Within DFT (r2SCAN), a Sc2Cr4Al3C3(110) slab in C2/c, no. 15 (outermost layer Sc, subsurface Al) is found to have an electron work function of 3.48 eV.
Within DFT (r2SCAN), the (101) surface of SrPt2Al2 in I4/mmm (ending in Sr over Al) is found to have an electron work function of 2.24 eV.